Calculated properties

| crystal | symmetry | method | result |
|---|---|---|---|
| C$_{4}$N$_{4}$S$_{3}$ | Pbcn | r2SCAN + spin-orbit coupling | valence spin splitting 0.00 meV; valence spin splitting coefficient α 0.00 eV Å; conduction spin splitting 0.00 meV; conduction spin splitting coefficient α 0.00 eV Å |
| Ba$_{2}$CdZnAs$_{2}$F$_{2}$ | P$\bar{4}$m2 | r2SCAN + spin-orbit coupling | valence spin splitting 0.00 meV; conduction spin splitting 0.00 meV; conduction spin splitting coefficient α 0.06 eV Å |
| Sc$_{2}$(SeO$_{4}$)$_{3}$ | P2$_{1}$/c | r2SCAN + spin-orbit coupling | valence spin splitting 0.00 meV; valence spin splitting coefficient α 0.00 eV Å; conduction spin splitting 0.00 meV; conduction spin splitting coefficient α 0.00 eV Å |
| Tl$_{3}$Mg$_{2}$SbS$_{6}$ | C2/m | r2SCAN + spin-orbit coupling | valence spin splitting 0.00 meV; valence spin splitting coefficient α 0.00 eV Å; conduction spin splitting 0.00 meV; conduction spin splitting coefficient α 0.00 eV Å |
| RbPN$_{2}$ | C2/c | r2SCAN + spin-orbit coupling | valence spin splitting 0.00 meV; valence spin splitting coefficient α 0.00 eV Å; conduction spin splitting 0.00 meV; conduction spin splitting coefficient α 0.00 eV Å |
| Tl$_{2}$(SH)Cl | P2$_{1}$/m | r2SCAN + spin-orbit coupling | valence spin splitting 0.00 meV; valence spin splitting coefficient α 0.00 eV Å; conduction spin splitting 0.00 meV; conduction spin splitting coefficient α 0.00 eV Å |
| InBr | I41/amd | r2SCAN + spin-orbit coupling | valence spin splitting 0.00 meV; valence spin splitting coefficient α 0.00 eV Å; conduction spin splitting 0.00 meV; conduction spin splitting coefficient α 0.00 eV Å |
| SrMg$_{2}$Bi$_{2}$ | P$\bar{3}$m1 | r2SCAN + spin-orbit coupling | valence spin splitting 0.00 meV; valence spin splitting coefficient α 0.00 eV Å; conduction spin splitting 0.00 meV; conduction spin splitting coefficient α 0.00 eV Å |
| KLiThTe$_{3}$ | Cmcm | r2SCAN + spin-orbit coupling | valence spin splitting 0.00 meV; valence spin splitting coefficient α 0.00 eV Å; conduction spin splitting 0.00 meV; conduction spin splitting coefficient α 0.00 eV Å |
| Sr$_{2}$Al$_{6}$O$_{11}$ | Pnnm | r2SCAN + spin-orbit coupling | valence spin splitting 0.00 meV; valence spin splitting coefficient α 0.00 eV Å; conduction spin splitting 0.00 meV; conduction spin splitting coefficient α 0.00 eV Å |
| K$_{3}$NaP$_{2}$O$_{7}$ | C222$_{1}$ | r2SCAN + spin-orbit coupling | valence spin splitting 3 meV; conduction spin splitting 0.00 meV |
| K2GeSe2S | P-1 | r2SCAN + spin-orbit coupling | valence spin splitting 0.00 meV; valence spin splitting coefficient α 0.00 eV Å; conduction spin splitting 0.00 meV; conduction spin splitting coefficient α 0.00 eV Å |
| Ba2Ag2AsP | P-6m2 | r2SCAN + spin-orbit coupling | valence spin splitting 0.00 meV; conduction spin splitting 0.00 meV |
| BaAl$_{2}$Se$_{4}$ | P4/nbm | r2SCAN + spin-orbit coupling | valence spin splitting 0.00 meV; valence spin splitting coefficient α 0.00 eV Å; conduction spin splitting 0.00 meV; conduction spin splitting coefficient α 0.00 eV Å |
| LiTiCoGe | F$\bar{4}$3m | r2SCAN + spin-orbit coupling | valence spin splitting 0.00 meV; valence spin splitting coefficient α 0.06 eV Å; conduction spin splitting 0.00 meV |
| CsAgI2 | I4/mcm | r2SCAN + spin-orbit coupling | valence spin splitting 0.00 meV; valence spin splitting coefficient α 0.00 eV Å; conduction spin splitting 0.00 meV; conduction spin splitting coefficient α 0.00 eV Å |
| ZrSnO$_{4}$ | C2/c | r2SCAN + spin-orbit coupling | valence spin splitting 0.00 meV; valence spin splitting coefficient α 0.00 eV Å; conduction spin splitting 0.00 meV; conduction spin splitting coefficient α 0.00 eV Å |
| C$_{13}$H$_{10}$Br$_{2}$N$_{2}$O | P2$_{1}$2$_{1}$2 | r2SCAN + spin-orbit coupling | valence spin splitting 0.00 meV; conduction spin splitting 0.00 meV |
| FrAtBr2 | R-3m | r2SCAN + spin-orbit coupling | valence spin splitting 0.00 meV; valence spin splitting coefficient α 0.00 eV Å; conduction spin splitting 0.00 meV; conduction spin splitting coefficient α 0.00 eV Å |
| HfIrCuSn | F$\bar{4}$3m | r2SCAN + spin-orbit coupling | valence spin splitting 52 meV; conduction spin splitting 0.00 meV |
| Cs$_{3}$KTe$_{2}$O$_{8}$ | P$\bar{3}$m1 | r2SCAN + spin-orbit coupling | valence spin splitting 0.00 meV; valence spin splitting coefficient α 0.00 eV Å; conduction spin splitting 0.00 meV; conduction spin splitting coefficient α 0.00 eV Å |
| Ba$_{2}$PoO$_{5}$ | C2/c | r2SCAN + spin-orbit coupling | valence spin splitting 0.00 meV; valence spin splitting coefficient α 0.00 eV Å; conduction spin splitting 0.00 meV; conduction spin splitting coefficient α 0.00 eV Å |
| C$_{4}$H$_{5}$NO$_{2}$S$_{2}$ | P2$_{1}$2$_{1}$2$_{1}$ | r2SCAN + spin-orbit coupling | valence spin splitting 0.00 meV; conduction spin splitting 1 meV |
| Cu6GeMoS8 | P63mc | r2SCAN + spin-orbit coupling | valence spin splitting 0.00 meV; valence spin splitting coefficient α 0.06 eV Å; conduction spin splitting 8 meV |
| Na$_{2}$In$_{2}$B$_{2}$P$_{4}$O$_{16}$(OH)$_{2}$ | P2$_{1}$/c | r2SCAN + spin-orbit coupling | valence spin splitting 0.00 meV; valence spin splitting coefficient α 0.00 eV Å; conduction spin splitting 0.00 meV; conduction spin splitting coefficient α 0.00 eV Å |
| C$_{17}$H$_{16}$BrNO$_{3}$S | P$\bar{1}$ | r2SCAN + spin-orbit coupling | valence spin splitting 0.00 meV; valence spin splitting coefficient α 0.00 eV Å; conduction spin splitting 0.00 meV; conduction spin splitting coefficient α 0.00 eV Å |
| C$_{14}$H$_{13}$ClN$_{2}$PdS | P$\bar{1}$ | r2SCAN + spin-orbit coupling | valence spin splitting 0.00 meV; valence spin splitting coefficient α 0.00 eV Å; conduction spin splitting 0.00 meV; conduction spin splitting coefficient α 0.00 eV Å |
| CaPtTeO$_{6}$ | P312 | r2SCAN + spin-orbit coupling | valence spin splitting 52 meV; conduction spin splitting 92 meV |
| Cs$_{6}$AgBr$_{5}$ | C2/m | r2SCAN + spin-orbit coupling | valence spin splitting 0.00 meV; valence spin splitting coefficient α 0.00 eV Å; conduction spin splitting 0.00 meV; conduction spin splitting coefficient α 0.00 eV Å |
| TlLuS$_{2}$ | P6$_{3}$/mmc | r2SCAN + spin-orbit coupling | valence spin splitting 0.00 meV; valence spin splitting coefficient α 0.00 eV Å; conduction spin splitting 0.00 meV; conduction spin splitting coefficient α 0.00 eV Å |
| FrRa$_{2}$Nb$_{3}$O$_{10}$ | P4/mmm | r2SCAN + spin-orbit coupling | valence spin splitting 0.00 meV; valence spin splitting coefficient α 0.00 eV Å; conduction spin splitting 0.00 meV; conduction spin splitting coefficient α 0.00 eV Å |
| CaIn2F6 | C2/c | r2SCAN + spin-orbit coupling | valence spin splitting 0.00 meV; valence spin splitting coefficient α 0.00 eV Å; conduction spin splitting 0.00 meV; conduction spin splitting coefficient α 0.00 eV Å |